LaYSb (space group I4/mmm) / r2SCAN+rVV10 / EFG V_zz (Sb): -0.68 ×10²¹ V/m² / EFG asymmetry parameter η at the Sb site: 0.00 / absolute value of the nuclear quadrupole coupling constant of antimony: 8.92 MHz / frequency of the uppermost Sb NQR line: 2.68 MHz
BaV10S16 (space group P-1) / r2SCAN / EFG V_zz (Ba): -5.62 ×10²¹ V/m² / EFG asymmetry parameter η at the Ba site: 0.36 / absolute value of the nuclear quadrupole coupling constant of barium: 32.1 MHz / frequency of the uppermost Ba NQR line: 16.4 MHz
Ca6P3O (space group Cmc21) / r2SCAN+rVV10 / EFG V_zz (O): -1.09 ×10²¹ V/m² / EFG asymmetry parameter η at the O site: 0.16 / absolute value of the nuclear quadrupole coupling constant of oxygen: 0.674 MHz / frequency of the uppermost O NQR line: 0.201 MHz
CaPtBr5 (space group C2/c) / r2SCAN+rVV10 / EFG V_zz (Ca): 3.25 ×10²¹ V/m² / EFG asymmetry parameter η at the Ca site: 0.34 / absolute value of the nuclear quadrupole coupling constant of calcium: 3.21 MHz / frequency of the uppermost Ca NQR line: 0.680 MHz